Co2Al2Si in P-3m1, (10-10) surface, ending in half a plane of Si over CoAl
functional: DFT (r2SCAN)
average surface stress (fxx + fyy)/2 (positive in tension): 1.3 N/m

NdOCl in P4/nmm, (001) surface, ending in Cl over Nd
functional: DFT (r2SCAN)
remark: 4f levels left out
average surface stress (fxx + fyy)/2 (positive in tension): 1.7 N/m